DFT results

Within a dielectric-dependent hybrid + SOC, a LaSc0.75Al0.25O3/Ca0.5Ba0.5HfO3 heterostructure, (001) orientation, at the in-plane lattice constant of Ca0.5Ba0.5HfO3 is found to have a valence-band offset (LaSc0.75Al0.25O3 minus Ca0.5Ba0.5HfO3) of 0.592 eV, a computed energy gap of LaSc0.75Al0.25O3 of 6.193 eV and a computed energy gap of Ca0.5Ba0.5HfO3 of 6.051 eV.